Na2Mn2O3 (P43212) by r2SCAN+U and HSE06 => largest squared electromechanical coupling factor for thickness-shear vibration 0.0 %, maximum effective transverse piezoelectric coefficient e_31,f 0.01 C/m2, highest piezoelectric harvester figure of merit 0 GPa
CaY₂SnO₆ (R3, no. 146) by DFT (r2SCAN) => largest squared electromechanical coupling factor for thickness-shear vibration 0.7 %, maximum effective transverse piezoelectric coefficient e_31,f 0.27 C/m2, highest piezoelectric harvester figure of merit 0.67 GPa